Computed values

With r2SCAN+rVV10, we obtain for F-43m CdTe(110) on Cmcm InI(010), fit 2 a work of interfacial separation of 0.228 J/m^2, a shortest interfacial contact distance of 3.16 Å and an interfacial dipole of 0.233 eV.